Simulation summary

| formula | symmetry | functional | result |
|---|---|---|---|
| RuCo4NiGa2 | R-3m | DFT-PBEsol | cell volume V (hexagonal axes) 277.4 Å³; number of atoms in the cell 24 |
| WAl₃ intermetallic | Pm3̄m, cubic | r²SCAN+SOC | unit cell volume 59.79 Å³; number of formula units Z 1 |
| mercury gallium bromide HgGaBr₄ | P1̄, triclinic | r²SCAN+rVV10 | unit cell volume 369.5 Å³; number of formula units Z 2 |
| Ta₂V₃C₂N₃ | P6̄m2, hexagonal | vdW-DF-cx | unit cell volume (Z = 1) 96.83 Å³; volume per atom 9.683 Å³ |